Calculated properties

C16H16ClMnN2O3 [P21] / r2SCAN+rVV10 / average net Bader charge per N atom: -1.31 e / average net Bader charge per H atom: 0.14 e / average net Bader charge per Mn atom: 1.76 e / average net Bader charge per C atom: 0.19 e / average net Bader charge per O atom: -1.23 e / average net Bader charge per Cl atom: -0.74 e
La5MgCu4 intermetallic [P4/mmm] / r²SCAN / average net Bader charge per La atom: 1.10 e / average net Bader charge per Mg atom: -0.44 e / average net Bader charge per Cu atom: -1.26 e
Y3Co2Ag [P4/mmm] / r²SCAN / average net Bader charge per Y atom: 1.46 e / average net Bader charge per Co atom: -1.54 e / average net Bader charge per Ag atom: -1.30 e
chromium titanium niobium oxide Cr3Ti3Nb2O16 [P1] / r2SCAN+U / average net Bader charge per Cr atom: 1.94 e / average net Bader charge per Ti atom: 2.37 e / average net Bader charge per Nb atom: 2.87 e / average net Bader charge per O atom: -1.17 e
Co5Cu3Sr6Ba2O24 [P2] / r2SCAN+U / average net Bader charge per Ba atom: 1.58 e / average net Bader charge per Sr atom: 1.64 e / average net Bader charge per Cu atom: 1.41 e / average net Bader charge per Co atom: 1.75 e / average net Bader charge per O atom: -1.08 e
BaZn2Sn2 [I4/mmm] / r²SCAN / average net Bader charge per Ba atom: 1.28 e / average net Bader charge per Zn atom: -0.05 e / average net Bader charge per Sn atom: -0.58 e
yttrium rhodium germanide Y2RhGe [P2_1/m] / r²SCAN / average net Bader charge per Y atom: 1.62 e / average net Bader charge per Rh atom: -1.80 e / average net Bader charge per Ge atom: -1.43 e
La3RhSn3 intermetallic [C2/m] / r²SCAN / average net Bader charge per La atom: 1.37 e / average net Bader charge per Rh atom: -1.25 e / average net Bader charge per Sn atom: -0.95 e
Y2CoO5 [Pnma] / r2SCAN+U / average net Bader charge per Y atom: 2.26 e / average net Bader charge per Co atom: 1.71 e / average net Bader charge per O atom: -1.25 e
Ti2ReHg intermetallic [P4/mmm] / r²SCAN / average net Bader charge per Ti atom: 1.35 e / average net Bader charge per Re atom: -1.62 e / average net Bader charge per Hg atom: -1.09 e
HfZrMnCo [P4mm] / r²SCAN / average net Bader charge per Hf atom: 1.05 e / average net Bader charge per Zr atom: 1.13 e / average net Bader charge per Mn atom: -0.85 e / average net Bader charge per Co atom: -1.33 e
calcium uranium oxide Ca2U2O7 [P-1] / r2SCAN+U / average net Bader charge per Ca atom: 1.63 e / average net Bader charge per U atom: 2.80 e / average net Bader charge per O atom: -1.27 e
Sn2TeBr2 [R-3m] / r2SCAN+rVV10 / average net Bader charge per Sn atom: 0.96 e / average net Bader charge per Te atom: -0.77 e / average net Bader charge per Br atom: -0.58 e
ordered V3Ga0.5Al0.5 [Pm-3] / r²SCAN / average net Bader charge per V atom: 0.28 e / average net Bader charge per Ga atom: -1.21 e / average net Bader charge per Al atom: -0.45 e
thallium lanthanum promethium sulfide Tl2LaPmS4 [P2/m] / r2SCAN+rVV10 / average net Bader charge per Tl atom: 0.60 e / average net Bader charge per La atom: 1.90 e / average net Bader charge per Pm atom: 1.94 e / average net Bader charge per S atom: -1.26 e
cesium rubidium strontium iodide CsRbSrI4 [I4mm] / r2SCAN+rVV10 / average net Bader charge per Cs atom: 0.86 e / average net Bader charge per Rb atom: 0.88 e / average net Bader charge per Sr atom: 1.51 e / average net Bader charge per I atom: -0.81 e